Within r²SCAN, CdBi2O (space group P2/m) is found to have a magnetic moment of 0.00 μB/atom. Within r²SCAN, Mg3HgB6O13 (space group No. 36) is found to have a magnetic moment of 0.00 μB/atom. Within r2SCAN+rVV10, Fr2NpS4 (space group No. 139) is found to have a magnetic moment of 0.00 μB/atom. Within r2SCAN+rVV10, SrEu2SbBr3 (space group P4/mmm) is found to have a magnetic moment of 2.00 μB/atom. cubic perovskite RbMnCl3 was studied in LDA, where its magnetic moment equals 0.00 μB/atom. Rb4MnF6 (space group R-3c) was studied in r2SCAN+U, where its magnetic moment equals 0.45 μB/atom. Mn4Ru8SbAs3 (space group Pm-3m) was studied in AM05, where its magnetic moment equals 0.99 μB/atom. Within r2SCAN+rVV10, K2Cr2SiSe6 (space group No. 12) is found to have a magnetic moment of 0.00 μB/atom. Fe2Ge3 (space group No. 116) was studied in optB86b-vdW, where its magnetic moment equals 0.00 μB/atom. CeRu2Ge2 (space group No. 139) was studied in r²SCAN, where its magnetic moment equals 0.19 μB/atom. Experiment gives it a saturation moment per atom of 0.38 μB (ThCr2Si2 type, spontaneous moment, approximate). Within r²SCAN, MnNi2Al5 (space group No. 139) is found to have a magnetic moment of 0.34 μB/atom. Within r2SCAN+rVV10, TlCdClF2 (space group No. 99) is found to have a magnetic moment of 0.00 μB/atom.